MnIrO4 (No. 10)
functional: MS-B86bl
remark: doubtful: it includes the strain energy of another functional's geometry
ΔE (vs. P21 phase): -0.62 meV per atom